DFT-r2SCAN predicts that Ba6Cu5O15 (R32, no. 155) has a unit-cell volume (hexagonal axes, 78 atoms) of 1124 Å³.
DFT-r2SCAN gives NaLi2Zn3P3 (R3m, no. 160) a cell volume (hexagonal axes) of 430.6 Å³, a number of formula units Z of 3 and a volume per atom of 15.95 Å³.
r2SCAN+rVV10 predicts that Th2NAsO (P1, no. 1) has a volume of the conventional unit cell (20 atoms) of 395.8 Å³ and a volume per atom of 19.79 Å³.
DFT-PBEsol predicts that CdBiS2I (C2/m) has a volume of the conventional unit cell of 522.1 Å³, a number of atoms in the cell of 20 and a volume per atom of 26.11 Å³.
DFT-r2SCAN gives Tm2Ni2Pb (Cmmm, no. 65) a volume of the conventional unit cell of 198.6 Å³ and a number of atoms in the cell of 10.
DFT-PBE gives α-Ge a cell volume (8 atoms) of 192.1 Å³ and a volume per atom of 24.01 Å³.
DFT-r2SCAN gives FePt (Imma) a unit cell volume (32 atoms) of 445.1 Å³ and a volume per atom of 13.91 Å³.
r2SCAN+rVV10 predicts that YMgAlSe4 (Imma, no. 74) has a cell volume V of 688.8 Å³ and a number of atoms in the cell of 28.
DFT-PBE gives Ba2Ag3Ge5 (P-4m2, no. 115) a unit cell volume (Z = 1) of 236.6 Å³.
DFT-PBE predicts that La2MoSbS2 (P-4m2, no. 115) has a unit cell volume (Z = 1) of 149.3 Å³.
DFT-r2SCAN predicts that La4CoBi2 (Cmmm, no. 65) has a volume of the conventional unit cell of 432.8 Å³, a number of formula units Z of 2 and a volume per atom of 30.92 Å³.
DFT-HSE06 gives IrCo4Ag (P3m1, no. 156) a volume of the unit cell of 81.38 Å³ and a number of atoms in the cell of 6.